Computed values

AlIn3As2Sb2 in Amm2, neutral F_i, 32-atom supercell, referenced to the pure elements by PBEsol+D3(BJ) (remark: doubtful: it includes the strain energy of another functional's geometry) -> defect formation enthalpy ΔHf -3.3 eV
Ba4N2HBr in R-3m, neutral H vacancy, 32-atom cell, from the pure elements by HSE06 hybrid DFT -> defect formation enthalpy ΔHf 1.0 eV
VZrHf2Se8 in P2/m, neutral Va_Hf (site 2 of 2), 24-atom supercell, referenced to the pure elements by r²SCAN+D3(BJ) (remark: doubtful: the run may have ended in a false, metastable or unconverged electronic or spin state) -> defect formation enthalpy ΔHf 7.9 eV
Cd2Ca2SrAs2Se2 in R-3m, neutral V_Se, Se-rich chemical potentials by r2SCAN meta-GGA -> defect formation enthalpy ΔHf 5.1 eV
YSrBS4 in P2_1/m, neutral V_B, 28-atom supercell, referenced to the pure elements by PET-OMat-S+D3(BJ) (machine-learned potential) -> defect formation enthalpy ΔHf 3.2 eV
YSc3In2N6 in P2/m, neutral Sc-on-In antisite, 24-atom cell, from the pure elements by r2SCAN meta-GGA -> defect formation enthalpy ΔHf -4.5 eV
NbTi5C2N4 in P3m1, neutral V_C (site 2 of 2), 48-atom supercell, referenced to the pure elements by DFT (PBEsol) -> defect formation enthalpy ΔHf 1.0 eV
TaHfSe3Te in P3m1, neutral Ta_Hf, 24-atom supercell, referenced to the pure elements by rVV10 -> defect formation enthalpy ΔHf 1.8 eV